Computed values

Sc2ZrAl6 [P6/mmm], (10-10) facet, thickness t = 19.9 Å by optB86b-vdW -> WF 4.41 eV
SrZn5 [Pnma], (100) surface by r²SCAN -> WF 3.28 eV
HoCu4Ag [F-43m], (110) surface, ending in HoCu2Ag over 2 Cu by r²SCAN -> WF 3.40 eV
Mg5Pd2 [P63/mmc], (10-10) facet, outermost layer a half-occupied layer of Mg, subsurface Mg by r²SCAN -> WF 3.60 eV
Hf2IrSi2 [P4/mbm], (100) facet, thickness t = 12.4 Å by PBEsol -> WF 3.97 eV
TiAuIn [F-43m], (100) surface, ending in Au over TiIn by r²SCAN -> WF 4.44 eV
VSe2, I substituting for Se in a sheet, 12.5% I by r2SCAN+rVV10 (remark: doubtful) -> WF 4.79 eV
Cu8In [I4/mmm], (100) surface, 11.6 Å film by r²SCAN -> WF 4.39 eV